Simulation summary

compound & symmetry & method & distance to the next valence band [eV] \\
\hline
RbNaSO4 & P21/m, no. 11 & r2SCAN meta-GGA & 0.02 \\
KLiY2Se4 & Cmcm & r2SCAN+rVV10 & 0.00 \\
K2SrCeO4 & P2/m & r2SCAN meta-GGA & 0.15 \\
LiTiO(AsO4) & Pnma, no. 62 & r2SCAN meta-GGA & 0.00 \\
NaCuO & I4/mmm, no. 139 & r2SCAN meta-GGA & 0.00 \\
RbNa2PS4 & P-421c, no. 114 & r2SCAN+rVV10 & 0.09 \\
Ca2MgPoO6 & P21/c, no. 14 & r2SCAN meta-GGA & 0.00 \\
Y3Ag4AsS8 & R-3m, no. 166 & r2SCAN meta-GGA & 0.10 \\
C22H14Br2F4N6O2Zn & C2 & r2SCAN+rVV10 & 0.01 \\
NaLiCeCl6 & P-31c, no. 163 & r2SCAN+rVV10 & 0.00 \\
NaP2 & C2/m, no. 12 & r2SCAN meta-GGA & 1.45 \\
RbCdIrCl6 & P312, no. 149 & r2SCAN+rVV10 & 0.01 \\
BaLa2PtTe5 & P4/mbm, no. 127 & r2SCAN+rVV10 & 0.28 \\